r²SCAN+rVV10 predicts that Ag2TeBr4 (P-1) has a unit cell volume of 202.9 Å³ and a number of formula units Z of 1.
r²SCAN+rVV10 gives InGeTe2 (R-3m) a unit cell volume (hexagonal axes) of 334.1 Å³ and a number of formula units Z of 3.
r²SCAN+rVV10 predicts that ordered Mg0.6Hg0.4Se (I-4m2) has a unit cell volume (20 atoms) of 543.8 Å³ and a volume per atom of 27.19 Å³.
r²SCAN+rVV10 predicts that LuZnHfN3 (lutetium zinc hafnium nitride) (P63mc) has a unit cell volume (Z = 2) of 148.4 Å³ and a volume per atom of 12.37 Å³.
r²SCAN gives RbO3Cl (R3m) a unit cell volume (hexagonal axes, Z = 3) of 256.8 Å³ and a volume per atom of 17.12 Å³.
r²SCAN predicts that In5Si2 (indium silicide) (Cmcm) has a unit cell volume (Z = 20) of 3465 Å³.
SevenNet-l3i5 (machine-learned potential) gives intermetallic NiAuCu2Sn4 (P3m1) a unit cell volume of 157.9 Å³ and a number of atoms in the cell of 8.
PBE+D3 gives fluorite-type Al2Cu a unit cell volume of 187.0 Å³, a number of atoms in the cell of 12 and a volume per atom of 15.58 Å³.
PBE gives LaMnCrIr2As12 (P-1) a unit cell volume of 315.8 Å³ and a number of atoms in the cell of 17.
MS2 gives Zn2P2S6 (C2/m) a unit cell volume of 421.8 Å³ and a number of formula units Z of 2.
PBEsol predicts that Cs2MgPbSe4 (cesium magnesium lead selenide) (I-42m) has a unit cell volume (16 atoms) of 518.0 Å³ and a volume per atom of 32.38 Å³.
PBEsol predicts that intermetallic TaAgCu2 (P4/mmm) has a unit cell volume (4 atoms) of 57.31 Å³.